DFT results

With BEEF-vdW, we obtain for MgZn3Se2Te2 (Cmmm) (in the MgCd3Se2Te2 lattice) a reflectance at 589 nm of 46.16 %, a refractive index n (λ = 589 nm) of 4.224, an imaginary part of the refractive index at 589 nm of 2.022, a refractive index n (λ = 193 nm) of 1.272 and an imaginary part of the refractive index at 193 nm of 1.753.

Calculations on Pb2SnZnTe4 (P4/mmm) with DFT (r2SCAN) yield a reflectance at 589 nm of 63.35 %, a refractive index n (λ = 589 nm) of 4.619, an imaginary part of the refractive index at 589 nm of 4.341, a refractive index n (λ = 193 nm) of 1.324 and an imaginary part of the refractive index at 193 nm of 1.470.

Calculations on Al3GaN4 (Pm-3m) with HSE06+BSE yield a reflectance at 589 nm of 15.55 % and a refractive index n (λ = 589 nm) of 2.302.

With SG4, we obtain for VMo3 (Fm-3m) (P = 2.5 GPa) a reflectance at 589 nm of 61.13 %, a refractive index n (λ = 589 nm) of 3.962, an imaginary part of the refractive index at 589 nm of 4.019, a refractive index n (λ = 193 nm) of 0.774 and an imaginary part of the refractive index at 193 nm of 3.132.